We ran r2SCAN+rVV10 on a random solid solution of GexSn1−xS (x = 0.107) [Pnma] and found that its V/N is 24.2 A^3/atom.
When CaF6InV [P312] (under uniaxial strain of -0.75% in the [0001] direction) is calculated with HSE (remark: doubtful: two programs disagree under PBEsol), the cell length c is 5.797 Å.
We ran r2SCAN with HSE06 band edges on a vanadium dopant on an arsenic site in Al2As2Ga2O9 [Pbam] and found that its E_ZPL (electron capture, initial charge +1) is 3.23 eV, its d_FC (electron capture, initial charge state +1) is 1.19 eV, its mean phonon energy of the q → q − 1 electron-capture transition with q = +1 is 82 meV, its lower bound to the Huang-Rhys S factor for electron capture at a centre in charge state +1 is 14.5 and its PL peak position for radiative electron capture by the +1 charge state is 2.04 eV.
We ran r²SCAN on PtGe2 (platinum digermanide) [Fm-3m] (ISPIN = 1) and found that its elastic shear modulus is 11.5 GPa and its E is 33.5 GPa.
When AlH2Rb [Pnma] is calculated with r²SCAN, the electron density-of-states effective mass is 0.55 m₀, the N_c at room temperature is 1e+19 per cm³, the energy separation between the two lowest conduction bands is 0.38 eV, the hole eff. mass is 0.34 m₀, the effective hole mass for density of states calculations is 1.4 m₀ and the VB effective density of states at room temperature is 4.2e+19 per cm³.
We ran OFR2 on MgPtRhSc [F-43m] and found that its V/N is 15.8 A^3/atom.
We ran r²SCAN on Mg3ZnO4 [P-43m] and found that its highest LO frequency of the IR-active modes is 690 cm⁻¹.
When In0.57Zn0.29Al0.14O1.355 glass is calculated with r2SCAN+rVV10 (remark: a learned potential made the glass), the κ_min (Cahill-Pohl, 300 K) is 0.94 W/mK, the Cahill-Pohl lower limit to the thermal conductivity at high T is 1.1 W/mK, the longitudinal sound velocity v_l is 5.16 km/s and the transverse sound velocity is 2.58 km/s.
We ran r²SCAN on BiF5Sr [Pbcm] and found that its size of the Bi NMR quadrupolar coupling C_Q is 473 MHz and its frequency of the uppermost Bi NQR line is 77.6 MHz.
We ran GGA-PBEsol on Cd3Pt4Zn [I4/mmm] and found that its elastic modulus C33 is 221.7 GPa, its elastic modulus C44 is 73.99 GPa, its ν_VRH is 0.353, its polycrystalline longitudinal sound velocity is 4.054 km/s, its v_t (polycrystal) is 1.931 km/s and its Debye temperature from elastic constants is 256.7 K.
When Co3Cu4Hf2 [Fmmm] is calculated with r²SCAN, the bulk resistivity times mean free path along the axis where the product is largest is 17.2 ×10⁻¹⁶ Ω m² and the current spin polarization is -3 %.
When AuNiPdTi [I-4m2] is calculated with r²SCAN, the Ti 3d partial density of states at the Fermi level per eV per Ti atom is 0.72, the Ni 3d partial density of states at the Fermi level per eV per Ni atom is 0.25, the Pd 4d partial density of states at the Fermi level per eV per Pd atom is 0.098 and the Au 5d partial density of states at the Fermi level per eV per Au atom is 0.081.
We ran r²SCAN on ordered Cd0.8Hg0.2S0.2Se0.8 [R3m] and found that its min. optical phonon freq. at Γ (imag. as negative) is 19.22 cm⁻¹.
When Ca2Ni4Sn3Zn [P-4m2] is calculated with r²SCAN, the theoretical density is 6.47 g/cm3.
When Ac2C2I [C2/c] is calculated with r2SCAN+rVV10, the L* value is 71, the a* (CIELAB colour) is -3, the b* is 6 and the C* (CIELAB color) is 6.
We ran r²SCAN on Cu2IrSr [R3m] and found that its Sr 4d partial density of states at the Fermi level per eV per Sr atom is 0.13, its Ir 5d partial density of states at the Fermi level per eV per Ir atom is 0.75 and its Cu 3d partial density of states at the Fermi level per eV per Cu atom is 0.21.
We ran HSE on WO3 (tungsten(VI) oxide) [Pbcn] (-2% biaxial strain parallel to (001)) and found that its largest W–ligand distance in the first coordination shell is 2.152 Å.
We ran r2SCAN + spin-orbit coupling on holes in Cu2CdSiSe2S2 [C2] (remark: The undoped crystal's own electrons and holes change the coefficient by 10 μV/K or more up to 10¹⁸ per cm³ at 900 K, and the second set's often at heavier doping and lower temperature too. Those values hang on the gap, and on giving electrons and holes the same relaxation time. r2SCAN usually makes a gap too narrow. HSE06 gives these bands a gap of 1.85 eV) and found that its maximum PF/τ at room temperature is 24 ×10¹⁰ W/(m K² s), its maximum PF/τ at 600 K is 60 ×10¹⁰ W/(m K² s) and its maximum PF/τ at 900 K is 79 ×10¹⁰ W/(m K² s).
When MnO8V3 [Cm] (temperature: 300 K) is calculated with r2SCAN+U, the median mean free path Λ of thermal energy carriers is 28 nm, the median group speed of heat-conducting phonon modes is 3.4 km/s and the median phonon lifetime (heat-carrying modes) is 6.5 ps.
When ordered Ba0.5Ca0.5YF5 [I4/mmm] is calculated with HSE, the theoretical electronic band gap is 8.95 eV.
We ran r2SCAN with HSE06 band edges on N on O's site in Cs2C2O4 [P21/c] (site 4e at 0.23 0.05 0.33) and found that its zero-phonon transition energy for hole capture by the q = -1 defect is 3.13 eV, its average phonon energy ⟨ħω⟩ for hole trapping at a defect of charge -1 is 95 meV, its PL peak position for radiative hole capture by the -1 charge state is 2.25 eV and its FWHM at room temperature of the luminescence from hole capture by a centre of charge -1 is 0.70 eV.
When AgGe2Te4 [P-42m] is calculated with r2SCAN+rVV10, the L* value is 64, the a* (CIELAB colour) is 2, the b* is 3 and the C* (CIELAB color) is 4.
When Ca2Pt7ScSi3 [I-4m2] is calculated with r²SCAN, the L* value is 80, the a* (CIELAB colour) is -1, the b* is 4 and the C* (CIELAB color) is 4.
When Cl6Fe2Pd [C2/c] is calculated with r2SCAN+U+rVV10, the magnetization M is 0.00 Bohr magnetons per atom.